Q: What does r²SCAN+rVV10 give for KLuS₂ (R-3m, rhombohedral)?
A: The cell volume (hexagonal axes) is 292.6 Å³, the number of formula units Z is 3 and the volume per atom is 24.38 Å³.